| Crystal | Space group | measured | Functional | Result |
|---|---|---|---|---|
| β-selenium dioxide | - | SeO2 (selenolite, tetragonal, P42/mbc): density 4.161 g/cm³ (299 K, X-ray diffraction) | r²SCAN+rVV10 | ρ_calc 4.41 g cm⁻³; E_coh per atom 3.55 eV/atom |
| LaYAl2O6 | Pmn21 | - | DFT-PBE | ρ_calc 5.78 g cm⁻³; energy above the lowest-energy combination of other phases 30 meV per atom; E_coh per atom 6.67 eV/atom |
| LaReN3 | R-3c | - | DFT-r2SCAN | ρ_calc 9.96 g cm⁻³; E_coh per atom 6.11 eV/atom; density of states at the Fermi energy 0.21 per eV per atom |
| ScPt2Ga | Fm-3m | - | DFT-PBE | ρ_calc 12.71 g cm⁻³; E_coh per atom 5.40 eV/atom; density of states at the Fermi energy 0.45 per eV per atom |
| BaPb3 | P63/mmc | BaPb3 (Mg3In type, R-3m): density 9.62 g/cm³ (single crystal, X-ray density, single-crystal X-ray diffraction) | DFT-r2SCAN | ρ_calc 9.13 g cm⁻³; E_coh per atom 3.11 eV/atom; density of states at the Fermi energy 0.43 per eV per atom |
| calcium iodate (Ca(IO3)2) | P21 | Ca(IO3)2 (lautarite, P21/c): density 4.5 g/cm³ | BEEF-vdW | ρ_calc 3.78 g cm⁻³ |
| Ag3IBr2 | Immm | - | DFT-r2SCAN | ρ_calc 6.57 g cm⁻³; energy above the lowest-energy combination of other phases 15 meV per atom; E_coh per atom 2.48 eV/atom |
| Ca4MnTe5 | R-3m | - | DFT-r2SCAN | ρ_calc 4.58 g cm⁻³; energy above the lowest-energy combination of other phases 36 meV per atom; E_coh per atom 3.91 eV/atom |
| stannite-type Cu2ZnSiTe4 | - | density 5.77 g/cm³ (stannite, 300 K, X-ray) | DFT-r2SCAN | ρ_calc 5.71 g cm⁻³; energy above the lowest-energy combination of other phases 8 meV per atom; E_coh per atom 3.11 eV/atom |
| Ca3CdO4 | Pm-3m | - | DFT-PBEsol | ρ_calc 4.582 g cm⁻³; average nearest-neighbour interatomic distance 2.377 Å; lattice parameter a 4.755 Å; average distance d_avg from Cd to the 6 nearest atoms 2.377 Å; average distance d_avg from Ca to the 6 nearest atoms 2.377 Å |
| Sc3AlO6 | R3 | - | DFT-PBE | ρ_calc 3.88 g cm⁻³; energy above the lowest-energy combination of other phases 69 meV per atom; E_coh per atom 6.79 eV/atom |
| Ba4P2O | Cmce | - | DFT-r2SCAN | ρ_calc 4.66 g cm⁻³; energy above the lowest-energy combination of other phases -15 meV per atom; E_coh per atom 4.23 eV/atom |
| Sr2Pd2GeP | P-6m2 | - | r²SCAN+rVV10 | ρ_calc 5.93 g cm⁻³; energy above the lowest-energy combination of other phases 42 meV per atom; E_coh per atom 4.31 eV/atom; density of states at the Fermi energy 0.64 per eV per atom |
| UIrSi | Pnma | - | DFT-r2SCAN | ρ_calc 13.84 g cm⁻³; E_coh per atom 6.60 eV/atom; density of states at the Fermi energy 0.45 per eV per atom |
| geikielite (MgTiO3) | R-3 | density 3.896 g/cm³ (geikielite, ilmenite type, 299 K, X-ray diffraction) | r²SCAN+rVV10 | ρ_calc 3.93 g cm⁻³; energy above the lowest-energy combination of other phases -29 meV per atom; E_coh per atom 6.35 eV/atom |
| ScIr2C2 | P-3m1 | - | DFT-r2SCAN | ρ_calc 12.44 g cm⁻³; E_coh per atom 6.94 eV/atom; density of states at the Fermi energy 0.31 per eV per atom |